DFT results

lead diselenide (No. 58) | GW (G0W0@HSE06) | onset of strong absorption (10 per μm) 1.495 eV | reflectance at 589 nm 28.75 % | refractive index at 589 nm 3.066 | extinction coefficient at 589 nm 0.824 | refractive index at 193 nm 1.606 | extinction coefficient at 193 nm 2.062
barium metasilicate (No. 19), (001) plane strained biaxially by +2.4% | SCAN0 | onset of strong absorption (10 per μm) 8.307 eV | reflectance at 589 nm 5.612 % | refractive index at 589 nm 1.621 | extinction coefficient at 589 nm 0.000 | refractive index at 193 nm 1.774 | extinction coefficient at 193 nm 0.000; vs measured: unstrained BaSiO3 (P212121): refractive index = 1.67
K2HfHF5 (No. 38) | HSE06 | onset of strong absorption (10 per μm) 6.803 eV | reflectance at 589 nm 4.565 % | refractive index at 589 nm 1.543 | extinction coefficient at 589 nm 0.000 | refractive index at 193 nm 1.822 | extinction coefficient at 193 nm 0.000
GeHfO3 (No. 99) | sX-LDA | onset of strong absorption (10 per μm) 4.295 eV | reflectance at 589 nm 16.08 % | refractive index at 589 nm 2.339 | extinction coefficient at 589 nm 0.000 | refractive index at 193 nm 3.071 | extinction coefficient at 193 nm 1.276
K6OS2 (P-3m1) | r2SCAN | onset of strong absorption (10 per μm) 3.452 eV | reflectance at 589 nm 10.62 % | refractive index at 589 nm 1.966 | extinction coefficient at 589 nm 0.000 | refractive index at 193 nm 1.761 | extinction coefficient at 193 nm 1.414
PbLaBiZrO6 (No. 146) | HSE06 | onset of strong absorption (10 per μm) 4.516 eV | reflectance at 589 nm 14.02 % | refractive index at 589 nm 2.197 | extinction coefficient at 589 nm 0.000 | refractive index at 193 nm 2.813 | extinction coefficient at 193 nm 1.077